First-principles data

KZnP (P63/mmc, hexagonal) was studied in DFT (PBEsol), where its unit cell volume (Z = 2) equals 141.7 Å³.

Hf2ZrNbN3 (R3m, rhombohedral) was studied in r2SCAN+rVV10+SOC, where its conventional cell volume (hexagonal axes) equals 273.7 Å³ and its number of atoms in the cell equals 21.

Within DFT (r2SCAN), MgHgSn2P4 (I-4, tetragonal) is found to have a volume of the unit cell (16 atoms) of 403.4 Å³.

Li2ThPt2 (R-3m, rhombohedral) was studied in DFT (r2SCAN), where its cell volume V (hexagonal axes, Z = 3) equals 276.1 Å³.

Hf4Mo2C3As3 (C2/c, monoclinic) was studied in DFT (r2SCAN), where its conventional cell volume (48 atoms) equals 712.3 Å³ and its volume per atom equals 14.84 Å³.

Within DFT (r2SCAN), CdZnAs4 (Cc, monoclinic) is found to have a volume of the unit cell of 1215 Å³ and a number of formula units Z of 8.

Mg3Pd6Pt (P21/m, monoclinic) was studied in DFT (r2SCAN), where its volume of the unit cell (20 atoms) equals 308.4 Å³ and its volume per atom equals 15.42 Å³.

Within r2SCAN+rVV10, AlHTe (C2/m) is found to have a unit cell volume (Z = 4) of 250.8 Å³.

Within rigid-ion Morse (force field), tetragonal CaTiO3 (I4/mcm) is found to have a unit cell volume of 225.6 Å³, a number of atoms in the cell of 20 and a volume per atom of 11.28 Å³.

SrSbO2Cl (P21/m, monoclinic) was studied in SevenNet-0 (machine-learned potential), where its unit cell volume equals 221.4 Å³, its number of atoms in the cell equals 10 and its volume per atom equals 22.14 Å³.

Within rVV10, SnAs2Se2Te2 (R3m, rhombohedral) is found to have a volume of the conventional unit cell (hexagonal axes, Z = 3) of 588.2 Å³.

Within DFT (r2SCAN), AcCl3 (P63/m) is found to have a unit-cell volume of 235.0 Å³ and a number of formula units Z of 2.

Within r2SCAN+U, TiWO4 (Cmmm) is found to have a unit cell volume (12 atoms) of 132.6 Å³.

Within DFT (r2SCAN), CdHfO3 (Cmcm, orthorhombic) is found to have a conventional cell volume of 245.1 Å³ and a number of formula units Z of 4.

KV2O4(IO3)3 (Ima2, orthorhombic) was studied in HSEsol, where its unit cell volume equals 1104 Å³ and its number of formula units Z equals 4.

TlRa2PaO6 (P63mc, hexagonal) was studied in DFT (r2SCAN), where its cell volume V equals 368.2 Å³ and its number of formula units Z equals 2.

In2Ga2AlAs2P3 (Cm) was studied in MACE-MPA-0+D3(BJ) (machine-learned potential), where its unit cell volume (20 atoms) equals 467.2 Å³.

K2V5O10 (C2/m, monoclinic) was studied in r2SCAN+U, where its cell volume equals 398.8 Å³ and its number of atoms in the cell equals 34.

B2 NiAl (Pm-3m, cubic) was studied in DFT (LDA), where its unit cell volume (Z = 1) equals 22.82 Å³.

Within DFT (PBE), InGaAsSb (Cm, monoclinic) is found to have a unit-cell volume of 715.5 Å³, a number of atoms in the cell of 24 and a volume per atom of 29.81 Å³.

Within DFT (r2SCAN), KPt2N (P4/mmm, tetragonal) is found to have a volume of the conventional unit cell of 88.88 Å³, a number of atoms in the cell of 4 and a volume per atom of 22.22 Å³.

Sn2Ge5Pb (P3m1, trigonal) was studied in GFN1-xTB (tight binding), where its unit cell volume equals 225.1 Å³ and its number of atoms in the cell equals 8.

Within DFT (r2SCAN), CaGe2Bi2 (R-3m, rhombohedral) is found to have a unit cell volume (hexagonal axes) of 428.2 Å³ and a number of atoms in the cell of 15.

Within DFT (r2SCAN), Ga4AlP3As2 (R3m) is found to have a conventional cell volume (hexagonal axes) of 638.1 Å³, a number of formula units Z of 3 and a volume per atom of 21.27 Å³.